First-principles data

Ag2AuSn2 (space group P3m1), on the lattice of Pd2AuSn2 / HSE / density of states within about 0.2 eV of the Fermi level: 0.295 states/eV per atom
CaRu2O6 (space group P-31m) / r²SCAN / shear modulus: 49.3 GPa / Young's modulus: 129 GPa / Poisson ratio: 0.31 / density: 4.94 g/cm³ / hydrostatic bulk modulus: 97.6 GPa / universal anisotropy index: 0.80